Calculated properties

rhombohedral K4NpPu3O8 [R-3m] | r2SCAN+U | formation energy -2.77 eV/atom
tetragonal AgCuHgSnSe4 [I-4] | r²SCAN | formation energy -0.32 eV/atom
tetragonal In2GaAl2As5 [I-4m2] | SevenNet-l3i5 (machine-learned potential) | formation energy -0.35 eV/atom
hauerite (MnS2) [Pa-3] | vdW-DF2 | formation energy -0.49 eV/atom [experimental value: formation enthalpy = -224 kJ/mol (298 K)]
BaGe2O5 [Cmce] | HSE | formation energy -2.09 eV/atom
HfVAl [Cmcm] | r²SCAN | formation energy -0.28 eV/atom
rhombohedral ZrB [R-3m] | r2SCAN+D4 | formation energy -0.77 eV/atom
rhombohedral Ti2GaO [R3m] | RPA@r2SCAN | formation energy -1.55 eV/atom